With r2SCAN meta-GGA, we obtain for LaCo2B6 (Immm) a Bader volume averaged over La sites of 17.0 Å^3, a Bader volume averaged over Co sites of 9.5 Å^3 and a Bader volume averaged over B sites of 7.9 Å^3.

With r2SCAN+rVV10, we obtain for Br2FGa (Pnna) a Bader volume averaged over Ga sites of 11.3 Å^3, a Bader volume averaged over Br sites of 41.3 Å^3 and a Bader volume averaged over F sites of 14.7 Å^3.

Calculations on La12Ni5Ga (Immm) with r2SCAN meta-GGA yield a Bader volume averaged over La sites of 29.3 Å^3, a Bader volume averaged over Ni sites of 23.8 Å^3 and a Bader volume averaged over Ga sites of 40.4 Å^3.

Calculations on InSb3Sn2 (I4/mmm) with r2SCAN+rVV10 yield a Bader volume averaged over In sites of 23.2 Å^3, a Bader volume averaged over Sn sites of 25.3 Å^3 and a Bader volume averaged over Sb sites of 31.8 Å^3.

Calculations on Au3InY4 (P4/mmm) with r2SCAN meta-GGA yield a Bader volume averaged over Y sites of 16.2 Å^3, a Bader volume averaged over Au sites of 31.7 Å^3 and a Bader volume averaged over In sites of 32.0 Å^3.

Calculations on niobium oxide trifluoride (P-421m) with r2SCAN+rVV10 yield a Bader volume averaged over Nb sites of 9.1 Å^3, a Bader volume averaged over O sites of 14.3 Å^3 and a Bader volume averaged over F sites of 14.3 Å^3.

Calculations on C2OZr4 (C2/m) with r2SCAN meta-GGA yield a Bader volume averaged over Zr sites of 15.6 Å^3, a Bader volume averaged over C sites of 13.8 Å^3 and a Bader volume averaged over O sites of 11.6 Å^3.

Calculations on CuPaS3Tl (Cmcm) with r2SCAN meta-GGA yield a Bader volume averaged over Tl sites of 30.4 Å^3, a Bader volume averaged over Cu sites of 13.3 Å^3, a Bader volume averaged over Pa sites of 19.9 Å^3 and a Bader volume averaged over S sites of 27.9 Å^3.